Computed values

Formula & Symmetry & Case & Functional & Result \\
\hline
SnZr$_{2}$Mg & I4/mmm & - & PBEsol & direction-averaged ρλ 15.89 10⁻¹⁶ Ω m²; ab-plane ρ × λ 12.18 10⁻¹⁶ Ω m²; out-of-plane (c-axis) ρλ product 40.70 10⁻¹⁶ Ω m²; ν (Hill average) 0.272; longitudinal wave velocity of the polycrystalline aggregate 5.039 km/s; v$_{t}$ (polycrystal) 2.821 km/s \\
WPt2Ni & I-4m2 & on the lattice of TaPt2Ni & r²SCAN & direction-averaged ρλ 10.44 10⁻¹⁶ Ω m²; ab-plane ρ × λ 8.165 10⁻¹⁶ Ω m²; out-of-plane (c-axis) ρλ product 23.64 10⁻¹⁶ Ω m² \\